Calculated properties

According to DFT-r2SCAN, ZnPt6Zr (space group P4/mmm) has a ΔE_hull of 0.0 meV per atom, a cohesive energy Ec of 5.94 eV atom⁻¹, a DOS at the Fermi level of 0.66 per eV per atom, a band-structure Sommerfeld coefficient γ_band of 12.48 mJ/(mol K²), a density of 17.76 g/cm³ and a formation enthalpy with spin-orbit coupling of -0.750 eV atom⁻¹.